DFT results

* triclinic NaBrCl3 (space group P1, no. 1): r2SCAN+rVV10 electron effective mass m* 2.20 m₀
* MgScInI6 (space group P312): r2SCAN+rVV10 principal component of the electric field gradient at the magnesium site -0.048 ×10²¹ V/m², asymmetry parameter of the electric field gradient at Mg 0.00, magnitude of the Mg quadrupole coupling constant 0.229 MHz, maximum magnesium nuclear quadrupole resonance (NQR) frequency 0.069 MHz, principal component of the electric field gradient at the scandium site -0.059 ×10²¹ V/m², asymmetry parameter of the electric field gradient at Sc 0.00
* cubic TlPd6V (space group Fm-3m, no. 225): DFT (r2SCAN) calculated VBM–CBM gap 0.00 eV
* tetragonal TiCrPtO6 (space group P42nm, no. 102): DFT (r2SCAN) elastic stiffness constant C11 298 GPa, elastic stiffness constant C12 229 GPa, elastic stiffness constant C13 188 GPa, elastic stiffness constant C33 447 GPa, elastic stiffness constant C44 104 GPa, elastic stiffness constant C66 237 GPa
* tetragonal Ga2ZnIr2 (space group P4/mbm, no. 127): DFT (r2SCAN) Ir 5d partial density of states at the Fermi level per eV per Ir atom 0.35, Zn 3d partial density of states at the Fermi level per eV per Zn atom 0.007, Ga 4s partial density of states at the Fermi level per eV per Ga atom 0.018, Ga 4p partial density of states at the Fermi level per eV per Ga atom 0.16
* tetragonal CdCs2Cl2Br2 (space group I4/mmm, no. 139): PET-OMat-S+D3(BJ) (machine-learned potential) E_f -1.81 eV per atom
* triclinic CoCuF6 (space group P-1, no. 2): r2SCAN+U elastic stiffness constant C24 27.9 GPa, elastic stiffness constant C25 1.7 GPa, elastic stiffness constant C26 -5.6 GPa, elastic stiffness constant C34 -2.3 GPa, elastic stiffness constant C35 1.7 GPa, elastic stiffness constant C36 -2.5 GPa
* La4BiTeS2 (space group Imma): r2SCAN+rVV10 wavelength of the reflectance dip 660 nm, reflectance at the dip minimum 23 %
* Hg3ZnCl8 (space group R-3m): r2SCAN+rVV10 shifted to the HSE06 gap RI at 589 nm (polarization ⊥ c) 2.07, refractive index nc at 589 nm 2.00
* hexagonal GaInPd2Ti2 (space group P-6m2, no. 187): DFT (r2SCAN) shortest Pd–Ga bond length 2.60 Å, shortest Pd–In bond length 2.60 Å, smallest titanium–titanium separation d_min 2.65 Å
* tetragonal Cd4MgO5 (space group I-4, no. 82): DFT (r2SCAN) distance to the convex hull 102 meV atom⁻¹, E_coh 3.52 eV per atom, density 6.02 g/cc
* hexagonal CuY3GeS7 (space group P63, no. 173), point defect Y(Cu): hybrid DFT (HSE06) (remark: further charges may be stable) (+2/0) defect level above the top of the valence band 2.26 eV, (+2/0) defect level below the bottom of the conduction band 0.60 eV
* PbC10N2H8Br2 (space group C2/m): r2SCAN+rVV10 elastic stiffness constant C11 23.5 GPa, elastic stiffness constant C12 3.2 GPa, elastic stiffness constant C13 11.9 GPa, elastic stiffness constant C22 128 GPa, elastic stiffness constant C23 2.1 GPa, elastic stiffness constant C33 18.0 GPa
* orthorhombic Y3O4Br (space group Cmcm, no. 63), point defect C(O), Wyckoff position 8f (0, 0.27, 0.09): r2SCAN with HSE06 band edges (remark: further charges may be stable) number of unpaired electrons in the -2 charge state 0.00
* orthorhombic Sn2Sr3Ba (space group Pmc21, no. 26): DFT (r2SCAN) single-axis rms displacement u_rms (Ba, 298 K) 0.132 Å, single-axis rms displacement u_rms (Sr, 298 K) 0.133 Å, single-axis rms displacement u_rms (Sn, 298 K) 0.121 Å
* orthorhombic CaKBrCl4 (space group Pnma, no. 62): HSEsol ε∞ 2.69, lowest optical phonon frequency at Γ -34 cm⁻¹, highest Γ-point phonon frequency including LO–TO splitting 322 cm⁻¹